Within r²SCAN, LaSc$_2$Pt$_2$ [I4/mmm, #139] is found to have a spin polarisation at Fermi level of 19 %. Within r²SCAN, VRh$_2$Pt$_4$ [C2/m, #12] is found to have a spin polarisation at Fermi level of 0.0 %. Within r2SCAN+U, Ag$_2$NiO$_3$ [P$\bar{3}$m1, #164] is found to have a spin polarisation at Fermi level of 100 %.